First-principles data

hexagonal yttrium indate (space group No. 185) was studied in HSEsol (remark: of the electrons alone, at long wavelengths), where its optical index n equals 1.95 and its refractive index anisotropy (Δn) equals 0.0236.

Within DFT (r2SCAN), Ce2HS2F (space group P-6m2) is found to have a volume magnetization μ_0M of 0.21 T.

Within DFT (r2SCAN), orthorhombic LaSn5 (space group No. 71) is found to have a N(E_F) with SOC of 0.48 per eV per atom.

Within DFT (r2SCAN), monoclinic TaAl (space group No. 11) is found to have a volume-normalised absorption cross-section of a small spherical particle in water over 400–700 nm of 11 μm²/μm³ and a volume-normalised absorption cross-section of a small spherical particle in water over 700–1350 nm of 4.8 μm²/μm³.

K2Pu2SnS6 (space group C2/m) was studied in r²SCAN+rVV10, where its depth of the opposite-spin VBM below the overall VBM equals 1.72 eV and its spin splitting between the conduction band edges equals 0.27 eV.

Within r²SCAN+rVV10, Fm-3m LaSe(100) on Pbca HfO2(001) is found to have a shortest interfacial contact distance of 2.27 Å and a dipole-induced potential shift at the interface of -1.65 eV.

Within DFT-PBEsol, Co4Ni (space group Immm) is found to have a formation energy per atom of 0.0 eV atom⁻¹.

Within r²SCAN + SOC, free carriers (electrons) in anti-Ruddlesden–Popper Ca4Bi2O (remark: The undoped crystal's own electrons and holes change the coefficient by 10 μV/K or more up to 10¹⁸ per cm³ at 900 K, and the second set's often at heavier doping and lower temperature too. Those values hang on the gap, and on giving electrons and holes the same relaxation time. r2SCAN usually makes a gap too narrow. HSE06 gives these bands a gap of 0.87 eV) is found to have a peak thermoelectric power factor per relaxation time at 300 K of 3.7 ×10¹⁰ W/(m K² s), a peak thermoelectric power factor per relaxation time at 600 K of 14 ×10¹⁰ W/(m K² s) and a peak thermoelectric power factor per relaxation time at 900 K of 28 ×10¹⁰ W/(m K² s).

monoclinic antimony tritelluride (space group No. 12) was studied in HSE06 + SOC, where its relaxation-time-normalized electrical conductivity of the undoped crystal at 300 K equals 0.0012 ×10¹⁸ per Ω m s, its relaxation-time-normalized electrical conductivity of the undoped crystal at 600 K equals 0.15 ×10¹⁸ per Ω m s and its relaxation-time-normalized electrical conductivity of the undoped crystal at 900 K equals 0.99 ×10¹⁸ per Ω m s.

monoclinic Sr2Cu (space group No. 12) was studied in r²SCAN+rVV10, where its theoretical band gap E_g equals 0.0 eV.

Within r²SCAN+U, monoclinic K6Fe2O5 (space group No. 8) is found to have a cell volume per atom of 20 A^3/atom.

Se on Cl's site in C7H6Cl2N4 (space group P21/c) (site 4e at 0.39 0.1 0.78, in equilibrium with the phases into which the crystal would decompose) was studied in r²SCAN+rVV10 with HSE06 band edges, where its formation energy E_f of the defect with charge +1 for a Fermi level at the top of the valence band equals 2.32 eV, its formation energy E_f of the defect with charge 0 for a Fermi level at the top of the valence band equals 3.00 eV and its formation energy E_f of the defect with charge -1 for a Fermi level at the top of the valence band equals 5.36 eV.

orthorhombic Sc2Pt3Cu3 (space group No. 47) was studied in DFT (r2SCAN), where its intraband plasma frequency equals 4.22 eV, its Fermi-surface rms average of v_F equals 4.73 ×10⁵ m/s, its product of electrical resistivity ρ and carrier mean free path λ equals 14.3 ×10⁻¹⁶ Ω m², its plasma frequency along the direction where it is lowest equals 3.79 eV, its maximum plasma frequency equals 4.44 eV and its ρλ along the most favorable axis equals 12.9 ×10⁻¹⁶ Ω m².

tetragonal V2MnRu5 (space group No. 139) was studied in r²SCAN + SOC, where its spin magnetisation equals 0.33 T.

Within DFT (r2SCAN), rhombohedral LuHfC2 (space group No. 166) is found to have a cell volume per atom of 13 A^3/atom.

tetragonal Sr4ZnTl (space group No. 123) was studied in DFT-PBEsol, where its lowest optical-branch frequency at the BZ center (negative for an imaginary mode) equals 32.51 1/cm.